Simulation summary

With r2SCAN+rVV10, we obtain for Y3ScTe4 (Cmmm) a total DOS at the Fermi energy calculated with SOC of 0.66 per eV per atom.